First-principles data

La6CO3N2 (space group C2/m, No. 12); r2SCAN; unscreened plasma energy of free electrons: 4.15 eV; lowest plasmon: 11.86 eV; sunlight absorbed by an opaque piece: 61 %; daylight through a 10 nm film: 79 %; width of hyperbolic range: 0.00 eV; mean interband ε2 from 800 to 2500 nm: 1.4